Simulation summary

crystal	space group	system	theory	remark	result
Ba4Nb2WO12	R3m	calculated at 600 K	r²SCAN	-	κ_lat (a axis) 1.7 W/mK; lattice thermal conductivity along the b axis 1.7 W/mK; lattice thermal conductivity along [001] 1.1 W/mK
ZnCN2	I-42d	calculated at 600 K	r²SCAN	-	κ_lat (a axis) 2.5 W/mK; lattice thermal conductivity along the b axis 2.5 W/mK; lattice thermal conductivity along [001] 3.5 W/mK
SrGaAsO	P6_3mc	calculated at 300 K	r²SCAN	-	κ_lat (a axis) 11 W/mK; lattice thermal conductivity along the b axis 11 W/mK; lattice thermal conductivity along [001] 4.9 W/mK
La2ScAlS6	P2_1/c	calculated at 300 K	r²SCAN	-	phonon thermal conductivity (κph) 2.4 W/mK; phonon thermal conductivity of the isotopically pure crystal 2.4 W/mK; lattice thermal conductivity of a polycrystal with 100 nm grains 1.8 W/mK; lattice thermal diffusivity αL 1.4 mm²/s; constant-volume heat capacity 1.74 MJ/(m³ K); heat-capacity-weighted anharmonic linewidth (% of frequency) 2.6
Ca2AlGeP	P2_1/m	calculated at 300 K	r²SCAN	-	κ_lat (a axis) 1.7 W/mK; lattice thermal conductivity along the b axis 3.0 W/mK; lattice thermal conductivity along [001] 1.7 W/mK
Yb4OCl6	P6_3mc	calculated at 300 K	r²SCAN	-	κ_lat (a axis) 0.56 W/mK; lattice thermal conductivity along the b axis 0.56 W/mK; lattice thermal conductivity along [001] 0.60 W/mK
GaAlO2	R-3m	calculated at 600 K	r²SCAN	These force constants put the top of the spectrum at 736 cm⁻¹, where frozen waves give 822, so the fit is doubtful	phonon thermal conductivity (κph) 16 W/mK; phonon thermal conductivity of the isotopically pure crystal 16 W/mK; lattice thermal conductivity of a polycrystal with 100 nm grains 12 W/mK; lattice thermal diffusivity αL 4.5 mm²/s; constant-volume heat capacity 3.66 MJ/(m³ K); heat-capacity-weighted anharmonic linewidth (% of frequency) 2.7
MgTe6O13	R-3	at 600 K	r²SCAN	-	phonon thermal conductivity (κph) 1.2 W/mK; phonon thermal conductivity of the isotopically pure crystal 1.2 W/mK; lattice thermal conductivity of a polycrystal with 100 nm grains 1.1 W/mK; lattice thermal diffusivity αL 0.43 mm²/s; constant-volume heat capacity 2.68 MJ/(m³ K); heat-capacity-weighted anharmonic linewidth (% of frequency) 7.6